{"formula": "Mg3Mo/HfSiO4 stack", "xc": "r²SCAN", "remark": "a learned potential made the glass", "work function of the separated electrode [eV]": 3.380}
{"formula": "crystalline Ti3Ir/ZrO2 stack, with 2 interfacial O atoms per nm²", "xc": "r²SCAN", "remark": "a learned potential made the glass", "work function of the separated electrode [eV]": 4.132, "unrelaxed work of separation [J/m^2]": 4.935}
{"formula": "RhTi/ZrO2 stack", "xc": "r²SCAN", "remark": "a learned potential made the glass", "work function of the separated electrode [eV]": 3.79, "unrelaxed work of separation [J/m^2]": 3.14}
{"formula": "crystalline Hf3Ti/HfO2 stack, with 7 interfacial O atoms per nm²", "xc": "r²SCAN", "remark": "a learned potential made the glass", "work function of the separated electrode [eV]": 4.079, "unrelaxed work of separation [J/m^2]": 2.695}